Simulation summary

[DFT-r2SCAN] Mg2NiAuN (P4/mmm): unit cell volume = 68.55 Å³, number of formula units Z = 1, volume per atom = 13.71 Å³
[MACE-MPA-0 (machine-learned potential)] Zn2SnGeO6 (Ima2): unit cell volume = 660.0 Å³, number of formula units Z = 4, volume per atom = 16.50 Å³
[GFN1-xTB (tight binding)] WSSe (Cm): volume of the conventional unit cell = 213.5 Å³, number of atoms in the cell = 12
[MACE-MPA-0 (machine-learned potential)] Zr3PtNiAgAl3 (P-6): volume of the conventional unit cell = 158.6 Å³, number of formula units Z = 1
[MS-B86bl] CuIrNiAl (Pmmm): unit-cell volume (Z = 1) = 49.20 Å³
[PET-OMAD-S (machine-learned potential)] Zr6Ga2Al (P-62m): volume of the unit cell = 182.8 Å³, number of formula units Z = 1
[PET-MAD-S 1.6 (machine-learned potential)] Li2MgSiS4 (I-4): unit cell volume (16 atoms) = 324.3 Å³, volume per atom = 20.27 Å³
[DFT-r2SCAN] TaCrP4 (Cm): cell volume V = 176.0 Å³, number of atoms in the cell = 12
[DFT-HSE06] ScPt2Pb (Cmcm): unit-cell volume (Z = 4) = 311.3 Å³, volume per atom = 19.45 Å³
[DFT-PBEsol] MgMn7S4Se4 (P3m1) (remark: not the ground state): volume of the conventional unit cell = 370.0 Å³, number of formula units Z = 1
[r²SCAN+rVV10] Mg3SnO (Pm-3m): volume of the unit cell (5 atoms) = 81.30 Å³
[WC] Sr2P (Pnnm): cell volume (Z = 2) = 224.6 Å³
[DFT-PBE] B2 LaHg: conventional cell volume = 60.56 Å³, number of formula units Z = 1
[DFT-r2SCAN] BaZn2P2 (P-3m1): unit cell volume = 110.6 Å³, number of atoms in the cell = 5, volume per atom = 22.12 Å³
[DFT-PBE] nickel germanide (Pm-3m): volume of the unit cell = 26.30 Å³, number of atoms in the cell = 2, volume per atom = 13.15 Å³
[DFT-HSE06] Ti3P (Pm-3n): unit-cell volume = 116.9 Å³, number of formula units Z = 2